Calculated properties

Ga migration by the vacancy mechanism in AlAs (F-43m) (zinc-blende, on Al's site, paired with a vacancy of Al, charge -3) was studied in r2SCAN, where its barrier to long-range migration in three dimensions equals 1.91 eV and its highest TS energy among impurity hops equals 1.91 eV. Within HSE06, copper interstitial migration in bixbyite diindium trioxide (singly positive) (remark: this method missed its lab check) is found to have an E_mig for diffusion in three dimensions of 0.30 eV. Within HSE06, W migration by the interstitial mechanism in GaAs (zinc-blende, charge +2, unpaired electrons: 2) (remark: The search reached its limit of time before it had tried every likely hop, so a lower path is likelier than usual; If the spin changes on the way, to 4 unpaired electrons, the barrier in r2SCAN could be as low as 1.17 eV; If the spin changes on the way, to 4 unpaired electrons, the barrier in HSE06 could be as low as 1.24 eV) is found to have an E_mig for diffusion in three dimensions of 1.49 eV. Within r2SCAN, platinum interstitial migration in monoclinic zirconium(IV) oxide (net charge 0) (remark: The lowest form's or the saddle's largest moves, in the smaller cell and then in HSE06, add up to over 0.8 Å, so HSE06's value is less sure) is found to have an E_m in the (1 0 0) plane of 2.39 eV and an upper limit of the migration energy for three-dimensional diffusion of 2.92 eV.